Calculated properties

Q: What does r2SCAN meta-GGA give for LaPdAgGe2 (space group I-4m2)?
A: The stiffness matrix element C11 is 161 GPa, the stiffness matrix element C12 is 55.2 GPa, the stiffness matrix element C13 is 84.3 GPa, the stiffness matrix element C33 is 150 GPa, the stiffness matrix element C44 is 55.5 GPa and the stiffness matrix element C66 is 40.2 GPa.

Task: estimate the the study of adsorption in BEEF-vdW (on RPBE's structures) result for the (112) surface of Fe2CoAl (space group Immm).
Answer: BEEF-vdW ensemble uncertainty in the O adsorption energy 0.28 eV, BEEF-vdW ensemble uncertainty in the C adsorption energy 0.38 eV and spread of the difference between the C* and O* binding energies across the BEEF-vdW ensemble 0.49 eV

Q: What does HSE06+D3 give for Ga2 S1 Te1 (space group P3m1, #156) (ordered P3m1 structure with 17% unlike-atom pairs)?
A: The energy relative to the P63mc ordering is -0.397 meV/atom.

Task: estimate the r²SCAN+rVV10 result for Ac1 I1 Tl1 (space group R-3m, #166).
Answer: monolayer electron affinity 3.38 eV, monolayer thickness excluding van der Waals radii 8.63 Å, layer strain upon isolation from the bulk -0.2 %, stacking period per layer in the parent crystal 11.82 Å and shortest distance between atoms in adjacent layers 4.27 Å

Task: estimate the r²SCAN+rVV10 result for Ba2 O1 S1 (space group R-3m, #166).
Answer: electron effective mass 0.48 m_e

Task: estimate the r²SCAN+U result for Mo1 O6 V2 (space group P42/mnm, #136).
Answer: unscreened intraband plasma energy 2.54 eV, smallest principal Drude plasma energy ħω_p 2.20 eV, energy of the lowest-lying plasmon 10.45 eV, solar-weighted absorptance of an optically thick sample 74 %, daylight transmission at 10 nm thickness 80 % and hyperbolic window width 0.00 eV

Q: What does r2SCAN meta-GGA give for Ba4 F1 Pt1 (space group Cmcm, #63)?
A: The bulk-to-shear modulus ratio is 2.13, the longitudinal sound velocity v_L is 2.48 km s⁻¹, the transverse wave speed c_T is 1.33 km s⁻¹, the Debye sound velocity v_D is 1.49 km s⁻¹, the Θ_D is 124 K and the theoretical minimum κ_L is 0.23 W/mK.

Task: estimate the r2SCAN meta-GGA result for Ta2NiPt (space group P4mm).
Answer: ⟨V_Bader⟩(Ta) 14.9 Å3, ⟨V_Bader⟩(Ni) 12.9 Å3 and ⟨V_Bader⟩(Pt) 19.3 Å3

Q: What does r²SCAN+rVV10 give for a (001)-oriented surface of Ag2 Al2 S3 Se1 (space group C2, #5)?
A: The surface energy is 0.64 J/m2.

Task: estimate the PET-OMat-S (machine-learned potential) result for Hf1 Nb3 O6 (space group R-3, #148).
Answer: minimum optical phonon frequency ω_min at the Γ point (imaginary modes negative) 110.6 1/cm

Q: What does r2SCAN meta-GGA give for Fe4 Pt5 Zn1 (space group P4/mmm, #123)?
A: The magnetisation μ_0M is 1.21 T and the spin polarization at the Fermi level is -52 %.

Q: What does r2SCAN meta-GGA give for C2 Cs1 O6 Pb1 (space group C2/c, #15)?
A: The V/N is 16.2 Å³/atom.